First-principles data

DFT-PBEsol predicts that TaMo3 [Fm-3m] has a unit cell volume of 252.9 Å³ and a number of formula units Z of 4. DFT-r2SCAN gives HfMn₃Mg₈ [P3m1, no. 156] a volume of the unit cell of 251.7 Å³, a number of formula units Z of 1 and a volume per atom of 20.97 Å³. SevenNet-0 (machine-learned potential) gives RbMg4Sb3 [P4/mmm] a conventional cell volume of 256.7 Å³, a number of formula units Z of 1 and a volume per atom of 32.09 Å³. PET-MAD-S 1.6 (machine-learned potential) predicts that YZrCu2Al2 [P-6m2] has a unit cell volume of 110.6 Å³ and a number of atoms in the cell of 6. DFT-HSE06 gives Pb₂Sn₆Se₇S [Cm, no. 8] a volume of the conventional unit cell of 888.3 Å³ and a number of formula units Z of 2. DFT-PBEsol predicts that BaInGa₂Ge [C2, no. 5] has a volume of the unit cell of 239.5 Å³, a number of atoms in the cell of 10 and a volume per atom of 23.95 Å³. TM gives Au₂CuSn [R3m, no. 160] a conventional cell volume (hexagonal axes, Z = 3) of 220.1 Å³. MACE-MPA-0 (machine-learned potential) gives Y₅Lu₃Sb₈ [R-3m, no. 166] a cell volume (hexagonal axes) of 1410 Å³, a number of formula units Z of 3 and a volume per atom of 29.37 Å³. DFT-r2SCAN predicts that MgCd4S3Se2 [R3m] has a cell volume V (hexagonal axes) of 785.2 Å³ and a number of formula units Z of 3. HSE06+D3(BJ) predicts that HfZrSn₂S₈ [C2/m, no. 12] has a conventional cell volume of 521.1 Å³ and a number of atoms in the cell of 24. DFT-r2SCAN gives Nb₅Pt [Cmmm, no. 65] a cell volume of 208.5 Å³, a number of formula units Z of 2 and a volume per atom of 17.38 Å³. DFT-r2SCAN gives KNa₂CuF₆ [P2₁/c, no. 14] a unit cell volume (Z = 2) of 274.2 Å³.